Calculated properties

vdW-DF3-opt2 run on ClCuS2 [C2221] finished: conventional cell volume (16 atoms) = 352.1 Å³, volume per atom = 22.01 Å³
r2SCAN+SOC run on HfMo5Nb2 [I4/mmm] finished: conventional cell volume = 266.6 Å³, number of formula units Z = 2
N12 run on Mg6STe5 [C2/m] finished: conventional cell volume (Z = 2) = 574.2 Å³
DFT-HSE06 run on CsCl-type RuV finished: conventional cell volume = 26.18 Å³, number of atoms in the cell = 2, volume per atom = 13.09 Å³
DFT-r2SCAN run on C4NVW4 [Pmm2] finished: conventional cell volume = 201.6 Å³, number of formula units Z = 2
SevenNet-0 (machine-learned potential) run on CdMgSe3TeZn2 [Pm] finished: conventional cell volume = 439.6 Å³, number of formula units Z = 2
DFT-r2SCAN run on HfRh5Zr2 [Pbam] finished: conventional cell volume = 261.0 Å³, number of formula units Z = 2, volume per atom = 16.31 Å³
rev-vdW-DF2 run on FeO4 [I-42m] finished: conventional cell volume (10 atoms) = 136.0 Å³, volume per atom = 13.60 Å³
DFT-r2SCAN run on CrMoN2 [P-3m1] finished: conventional cell volume (Z = 1) = 36.31 Å³, volume per atom = 9.076 Å³
DFT-r2SCAN run on HfCoSn [P-62m] finished: conventional cell volume (9 atoms) = 155.1 Å³
r2SCAN+rVV10 run on C20H28N8Na2NiO6 [P-1] finished: conventional cell volume (Z = 1) = 630.5 Å³, volume per atom = 9.700 Å³
DFT-HSE06 run on AgAlCu2Te4 [I-42m] finished: conventional cell volume (16 atoms) = 445.5 Å³
DFT-r2SCAN run on As2GaLiNa2 [Cmce] finished: conventional cell volume = 985.9 Å³, number of formula units Z = 8
DFT-PBE run on GeN2Sn [Ima2] finished: conventional cell volume = 229.8 Å³, number of formula units Z = 4
DFT-r2SCAN run on As15BiZr16 [Im-3m] finished: conventional cell volume (64 atoms) = 1327 Å³, volume per atom = 20.73 Å³
DFT-r2SCAN run on MoN2Nb [Pmc21] finished: conventional cell volume = 83.63 Å³, number of formula units Z = 2
DFT (LDA) run on CoCuZr4 [Cmmm] finished: conventional cell volume = 209.7 Å³, number of atoms in the cell = 12
PBE+D3 run on zabuyelite (Li2CO3) [C2/c] finished: conventional cell volume = 231.4 Å³, number of formula units Z = 4
PET-OMat-S (machine-learned potential) run on HSe2Y [R3m] finished: conventional cell volume (hexagonal axes) = 316.9 Å³, number of atoms in the cell = 12, volume per atom = 26.41 Å³
PET-OMAD-S (machine-learned potential) run on CuPt-ordered AlAs2Ga finished: conventional cell volume (hexagonal axes) = 274.0 Å³, number of formula units Z = 3
PET-OMat-S (machine-learned potential) run on As3Ga2In [P63mc] finished: conventional cell volume = 309.2 Å³, number of formula units Z = 2
r2SCAN+D3(BJ) run on monoclinic Cu2GeS3 finished: conventional cell volume = 431.0 Å³, number of atoms in the cell = 24
r2SCAN+rVV10 run on GePbS2 [P21/c] finished: conventional cell volume = 380.3 Å³, number of formula units Z = 4
DFT-PBE run on AlBi4GaSb6 [Pm] finished: conventional cell volume (12 atoms) = 395.1 Å³
SevenNet-0 (machine-learned potential) run on SrZrO3 [Pmc21] finished: conventional cell volume = 144.2 Å³, number of atoms in the cell = 10, volume per atom = 14.42 Å³
rev-vdW-DF2 run on CuO4Sn3 [P4mm] finished: conventional cell volume (Z = 1) = 134.0 Å³, volume per atom = 16.75 Å³
DFT-PBEsol run on Se5SnZn4 [I4/mmm] finished: conventional cell volume (Z = 2) = 399.2 Å³
r2SCAN+rVV10 run on CsRb3Tl2Br6 [C2/m] finished: conventional cell volume = 955.9 Å³, number of formula units Z = 2
DFT-PBE run on Co2NiPdPt2 [C2/m] finished: conventional cell volume = 160.5 Å³, number of atoms in the cell = 12
DFT-r2SCAN run on N2O3Ti3 [Cmcm] finished: conventional cell volume (32 atoms) = 365.4 Å³
SevenNet-l3i5 (machine-learned potential) run on K2CaGeO4 [I-4] finished: conventional cell volume = 294.0 Å³, number of formula units Z = 2
DFT-PBEsol run on Au3Pt4Zn [Fmm2] finished: conventional cell volume = 498.3 Å³, number of atoms in the cell = 32